First-principles data

crystal  symmetry  theory  unit-cell volume (12 atoms) [Å³]  volume per atom [Å³]
In$_6$P$_3$As$_2$Sb  P3m1  PET-OMAD-S (machine-learned potential)  332.9  27.75